Computed values

Compound	Space group	Method	Result
Ca2(C2O4)(O2)	C2/m, monoclinic	r²SCAN	cell volume 277.4 Å³; number of formula units Z 2; volume per atom 13.87 Å³
BaSrFeBiO6	F-43m	PBEsol	cell volume 548.3 Å³; number of atoms in the cell 40
Y5Ga	P4/mmm, tetragonal	vdW-DF3-opt1	cell volume 168.2 Å³; number of atoms in the cell 6; volume per atom 28.03 Å³
ScIr3B2	P6/mmm, hexagonal	r²SCAN+SOC	cell volume (6 atoms) 77.04 Å³